First-principles data

- LaPt4Ag in F-43m: DFT (LDA) unit cell volume (24 atoms) 426.8 Å³, volume per atom 17.78 Å³
- hafnium titanium carbide HfTi5C6 in C2/m: DFT-r2SCAN unit cell volume (Z = 2) 253.2 Å³, volume per atom 10.55 Å³
- SrCaSeS in R3m: HSE06+D3 unit-cell volume (hexagonal axes) 305.5 Å³, number of formula units Z 3
- β-quartz GeO2 in P6222: DFT (LDA) unit cell volume (9 atoms) 144.0 Å³
- titanium vanadium aluminum nitride Ti3VAl2N2 in P3m1: MACE-MPA-0 (machine-learned potential) cell volume V (Z = 1) 102.5 Å³
- NbMo7N8 in P3m1: DFT-PBEsol conventional cell volume (16 atoms) 159.6 Å³, volume per atom 9.978 Å³
- tin lead selenide SnPb3Se4 in Pm-3m: DFT-PBE unit cell volume 236.2 Å³, number of formula units Z 1
- RbSrSbCl6 in P312: DFT-PBEsol conventional cell volume 315.2 Å³, number of formula units Z 1
- intermetallic Sc3Co4Al in I4/mmm: DFT-PBE unit-cell volume (16 atoms) 227.5 Å³, volume per atom 14.22 Å³
- strontium vanadium oxide SrVO2 in C2/m: vdW-DF-C09 unit cell volume (Z = 2) 99.02 Å³
- aluminum gallium selenide AlGaSe3 in Cc: PET-MAD-S 1.6 (machine-learned potential) unit cell volume 557.6 Å³, number of atoms in the cell 20, volume per atom 27.88 Å³
- K2SO3 in P-3m1: DFT-PBEsol cell volume V 212.3 Å³, number of formula units Z 2
- CsKHI3 in Cmcm: r2SCAN+rVV10 cell volume V 1049 Å³, number of atoms in the cell 24
- intermetallic Pt2InSn in P-6m2: DFT-PBEsol volume of the conventional unit cell 79.96 Å³, number of atoms in the cell 4
- titanium aluminum silicide Ti2Al5Si in P4/mmm: DFT-PBE unit cell volume (8 atoms) 124.0 Å³
- Na3SbTe4 in P-43m: r2SCAN+rVV10 volume of the unit cell (8 atoms) 428.6 Å³
- In2Al5P5As2 in R3m: MACE-MPA-0 (machine-learned potential) volume of the unit cell (hexagonal axes) 967.7 Å³, number of atoms in the cell 42
- FrEuMo2O8 in P-3m1: r2SCAN+U volume of the unit cell 270.0 Å³, number of atoms in the cell 12, volume per atom 22.50 Å³
- Pa2Se4Cl in Ima2: r2SCAN+rVV10 volume of the conventional unit cell (Z = 4) 783.7 Å³
- SnO in Pmn21: r2SCAN+rVV10 unit-cell volume (Z = 2) 76.08 Å³, volume per atom 19.02 Å³
- Ba2UP2O10 in C2/m: DFT-PBEsol unit cell volume (30 atoms) 462.5 Å³, volume per atom 15.42 Å³
- francium gold sulfide FrAuS in Cmcm: DFT-r2SCAN unit cell volume 429.9 Å³, number of atoms in the cell 12
- PbSi3C2Ge2 in Pm: DFT-r2SCAN cell volume 137.5 Å³, number of atoms in the cell 8
- PdF2-type NiF2: DFT-r2SCAN volume of the unit cell 120.5 Å³, number of atoms in the cell 12, volume per atom 10.05 Å³
- magnesium cadmium sulfide Mg2Cd5S7 in R3m: DFT-r2SCAN volume of the conventional unit cell (hexagonal axes) 1034 Å³, number of atoms in the cell 42, volume per atom 24.62 Å³
- intermetallic WZn in P2_1/m: DFT-r2SCAN cell volume 59.36 Å³, number of atoms in the cell 4
- calcium ruthenium hydride Ca2RuH4 in Cmcm: DFT-r2SCAN conventional cell volume 367.4 Å³, number of atoms in the cell 28
- scandium platinum arsenide ScPt5As in P4/mmm: DFT-PBEsol unit cell volume 111.5 Å³, number of formula units Z 1
- intermetallic CoTi2 in Fm-3m: DFT-r2SCAN conventional cell volume (12 atoms) 191.9 Å³, volume per atom 16.00 Å³
- intermetallic Ni5In2Pb in I4/mmm: PET-OMat-S (machine-learned potential) cell volume V (16 atoms) 236.8 Å³, volume per atom 14.80 Å³
- C24H30N8NiO12 in P-1: r2SCAN+rVV10 unit cell volume 664.5 Å³, number of formula units Z 1
- Fe5NiAl6 in Cmmm: DFT-PBEsol cell volume V 275.8 Å³, number of atoms in the cell 24